DFT results

DFT (PBEsol) run on Ag3Tl3Te5Se (#8) finished: bulk elastic modulus = 53 GPa